compound & space group & method & remark & result \\
\hline
Cs3Ag2ScF9 & P-3m1 & r²SCAN & - & average spin moment per Ag atom including induced moments 0.50 μ_B \\
TiFeAl5 & P4/mmm & r²SCAN & The state that began with all its spins parallel has moments of quite other sizes, and lies 59 meV per spin above this order in r2SCAN, which is far less than in the model. So its spins don't follow the model, and none of these values can be relied on & average spin moment per Fe atom including induced moments 1 μ_B \\
Ti3Te4 & P63/m & r²SCAN & - & average spin moment per Ti atom including induced moments 0.79 μ_B \\
antiperovskite Ti3InN & - & r²SCAN & With all its spins parallel, the crystal lies 8.0 meV per spin above this order in r2SCAN, which is far more than in the model. So its spins don't follow the model, and none of these values can be relied on & average spin moment per Ti atom including induced moments 0.53 μ_B \\
MgVP2O7 & C2 & r2SCAN+U & - & average spin moment per V atom including induced moments 3 μ_B \\
Cd3Mn2Te5 & I-4m2 & r²SCAN & - & average spin moment per Mn atom including induced moments 4.89 μ_B \\
Y2NiCoO6 & P21/c & r²SCAN & - & average spin moment per Ni atom including induced moments 1.76 μ_B; average spin moment per Co atom including induced moments 1.24 μ_B \\
CaW2O6 & C2/m & r²SCAN & - & average spin moment per W atom including induced moments 0.99 μ_B \\
Y3FeGa3Ge2 & P-62m & r²SCAN & - & average spin moment per Fe atom including induced moments 1.27 μ_B \\
Sr2DyCu2GaO7 & Ima2 & r²SCAN & - & average spin moment per Cu atom including induced moments 0.63 μ_B \\
YScCo2Ge2 & P-3m1 & r²SCAN & - & average spin moment per Co atom including induced moments 1.06 μ_B \\
Ag2CuP2O7 & C2/c & r2SCAN+U & - & average spin moment per Cu atom including induced moments 1 μ_B \\
Co2GeO4 & Fd-3m & r2SCAN+U & - & average spin moment per Co atom including induced moments 3 μ_B \\